{"formula": "Co3P", "sg": "Pnma", "xc": "r2SCAN meta-GGA", "formation energy [eV/atom]": -0.17}
{"formula": "spinel cadmium aluminate", "xc": "a photodiode's simulation (drift-diffusion, with HSE06's gap and AMSET on r2SCAN's bands)", "bandwidth-efficiency product [GHz]": 0.00, "quantum efficiency at 355 nm [%]": 0.00}
{"formula": "SrMg3TiN4", "sg": "I4_1/a, no. 88", "case": "Mg vacancy (V_Mg), Wyckoff site 16f, x = 0.02, y = 0.41, z = 0.56, optimal growth conditions for forming this defect", "xc": "r2SCAN with HSE06 band edges", "formation energy with Fermi level in mid gap [eV]": 3.24}
{"formula": "Ti5PdPt4", "sg": "P4/mmm", "xc": "r2SCAN meta-GGA", "calculated band gap with spin-orbit coupling [eV]": 0.00}
{"formula": "C12H13N3O6", "sg": "P21", "xc": "HSE06 hybrid DFT", "calculated least direct gap [eV]": 3.18, "calculated band gap with spin-orbit coupling [eV]": 3.11}
{"formula": "C14H13NO", "sg": "Pc", "xc": "r2SCAN+rVV10", "field gradient Vzz (O) [×10²¹ V/m²]": 14.2, "field gradient's asymmetry (O)": 0.70, "quadrupole coupling size (O) [MHz]": 8.79, "highest NQR line (O) [MHz]": 2.45, "field gradient Vzz (N) [×10²¹ V/m²]": -7.57, "field gradient's asymmetry (N)": 0.29}
{"formula": "C28H20Br2HgN8O2", "sg": "P-1, no. 2", "case": "Br vacancy (V_Br), reservoirs: phases into which the host would decompose", "xc": "r2SCAN+rVV10 with HSE06 band edges", "remark": "further charges may be stable", "formation energy with Fermi level in mid gap [eV]": 0.39}
{"formula": "Ti3Co", "sg": "P6_3/mmc, no. 194", "xc": "r2SCAN meta-GGA", "lowest optical phonon at the zone centre (negative if imaginary) [cm⁻¹]": -158.7}